{"formula": "CrMgBa2O6", "sg": "P4/mmm", "xc": "CHGNet 0.3.0 (machine-learned potential)", "unit-cell volume [Å³]": 135.5, "number of formula units Z": 1}
{"formula": "NaCl-type BiSc", "xc": "RPBE", "unit-cell volume (8 atoms) [Å³]": 227.0}
{"formula": "BiSc4Ag2AsSe4", "sg": "C222", "xc": "LDA", "unit-cell volume (Z = 2) [Å³]": 653.1, "volume per atom [Å³]": 27.21}
{"formula": "AgTaNb2W4", "sg": "C2/m", "xc": "GGA-PBEsol", "unit-cell volume (16 atoms) [Å³]": 262.7}
{"formula": "SnSiC2", "sg": "R3m", "xc": "PET-OMAD-S (machine-learned potential)", "unit-cell volume (hexagonal axes, 12 atoms) [Å³]": 156.7, "volume per atom [Å³]": 13.06}
{"formula": "ZnGa2Ni3", "sg": "P-3m1", "xc": "r²SCAN", "unit-cell volume (6 atoms) [Å³]": 70.83}
{"formula": "ReGdH9", "sg": "P63/mmc", "xc": "r²SCAN", "unit-cell volume [Å³]": 171.4, "number of atoms in the cell": 22, "volume per atom [Å³]": 7.790}
{"formula": "GaMn2Y2Si", "sg": "P4mm", "xc": "GGA-PBE", "unit-cell volume (6 atoms) [Å³]": 116.2}
{"formula": "In3Rh2La3", "sg": "P-62m", "xc": "r²SCAN", "unit-cell volume (Z = 1) [Å³]": 205.3}
{"formula": "SnNbO3", "sg": "Pm-3m", "xc": "MACE-MPA-0 (machine-learned potential)", "unit-cell volume [Å³]": 69.83, "number of atoms in the cell": 5}
{"formula": "FrKI2", "sg": "R-3m", "xc": "PET-MAD-S 1.6 (machine-learned potential)", "unit-cell volume (hexagonal axes, 12 atoms) [Å³]": 642.8, "volume per atom [Å³]": 53.57}
{"formula": "RuFe3Y2", "sg": "R-3m", "xc": "GGA-PBEsol", "unit-cell volume (hexagonal axes) [Å³]": 283.7, "number of atoms in the cell": 18}
{"formula": "Zn3Cd3MgS7", "sg": "R3m", "xc": "r²SCAN+D4", "unit-cell volume (hexagonal axes, Z = 3) [Å³]": 931.0}
{"formula": "GaNi3Zn2O8", "sg": "R3m", "xc": "r²SCAN", "unit-cell volume (hexagonal axes, Z = 3) [Å³]": 415.4}
{"formula": "ScFe4Si8", "sg": "I4/mmm", "xc": "r²SCAN", "unit-cell volume [Å³]": 309.9, "number of formula units Z": 2}
{"formula": "AuIn4Sb4As", "sg": "Imm2", "xc": "r²SCAN", "unit-cell volume [Å³]": 650.3, "number of atoms in the cell": 20, "volume per atom [Å³]": 32.52}